Computed values

LuFe2SiC (Cmcm)
functional: r²SCAN
G-modulus: 85 GPa
Young modulus: 215 GPa

Ca9Bi2Te6 (#14)
functional: r²SCAN+rVV10
G-modulus: 22 GPa
Young modulus: 55 GPa